Task: estimate the r2SCAN+rVV10 result for Tl2Cu2GeSe4 [Ibam, no. 72].
Answer: magnetic moment 0.00 μB per formula unit

Q: What does r2SCAN+rVV10 give for AcI3 [P21/m, no. 11]?
A: The magnetic moment is 0.00 μB per formula unit.

Task: estimate the r2SCAN result for BaY2NiO5 [Immm].
Answer: magnetic moment 0.00 μB per formula unit

Task: estimate the PBE result for CsLaFeI7 [R3m, no. 160].
Answer: magnetic moment 0.00 μB per formula unit

Task: estimate the PBEsol result for ε1-Cu3Ge.
Answer: magnetic moment 0.00 μB per formula unit

Task: estimate the HSE06 result for Zn8Se7S [F-43m, no. 216].
Answer: magnetic moment 0.00 μB per formula unit

Task: estimate the r2SCAN result for VRuP [P-62m, no. 189].
Answer: magnetic moment 0.00 μB per formula unit

Q: What does r2SCAN give for TlCu2SnF8 [P-1, no. 2]?
A: The magnetic moment is 1.00 μB per formula unit.

Task: estimate the r2SCAN+U result for SrCa7Mn7CrO21 [P1, no. 1].
Answer: magnetic moment 21.00 μB per formula unit

Task: estimate the r2SCAN result for Ti3Cu4Al2 [P-3m1, no. 164] (remark: the magnetic order is undecided).
Answer: magnetic moment 0.00 μB per formula unit

Task: estimate the WC result for Fe3Ni2 [Immm, no. 71].
Answer: magnetic moment 8.93 μB per formula unit

Task: estimate the r2SCAN result for KTcAs [P4/nmm, no. 129].
Answer: magnetic moment 0.85 μB per formula unit

Task: estimate the r2SCAN result for Mn4Fe2PbSi [P-4m2, no. 115] (remark: another spin order may be lower).
Answer: magnetic moment 15.45 μB per formula unit

Task: estimate the HSE06+D3 result for MoS3 [P-1].
Answer: magnetic moment 0.00 μB per formula unit

Task: estimate the r2SCAN+U result for NaNpO4 [C2/m, no. 12].
Answer: magnetic moment 0.00 μB per formula unit

Task: estimate the r2SCAN+rVV10 result for schafarzikite-type ZnSb2O4.
Answer: magnetic moment 0.00 μB per formula unit